Crystal	Symmetry	Method	Density of states within about 0.2 eV of the Fermi energy [states/eV per atom]
RhAu5	C2/m	PBEsol	0.657